DFT (r2SCAN) gives GaZnPt<sub>2</sub>Ca (#119) (remark: metallic, and in good metals electrons carry most of the heat) a bulk over shear modulus of 4.60, a longitudinal sound speed of 3.71 km/s, a transverse sound speed of 1.52 km/s, a mean sound speed of 1.72 km/s, a Debye temperature of 193 K and a minimum lattice thermal conductivity of 0.53 W/(m K).

r2SCAN+U, at the ground state's structure predicts that Cs2KLaH6 (Fm-3m) has an estimated depth of Ce³⁺'s 5d level below the conduction band of 0.45 eV.

PBEsol+DMFT predicts that Cu<sub>3</sub>Nb (#194) has a largest lasting moment of a d shell in the paramagnet of 0.365 μB, a largest instantaneous moment of a d shell of 1.836 μB and a mass enhancement of the quasiparticles of 1.185.

r2SCAN+rVV10 gives CdAg<sub>2</sub>Cl<sub>4</sub> (#121) a field gradient Vzz (Ag) of -4.62 ×10²¹ V/m², a field gradient's asymmetry (Ag) of 0.00, a field gradient Vzz (Cd) of -0.055 ×10²¹ V/m², a field gradient's asymmetry (Cd) of 0.00, a field gradient Vzz (Cl) of 7.63 ×10²¹ V/m² and a field gradient's asymmetry (Cl) of 0.52.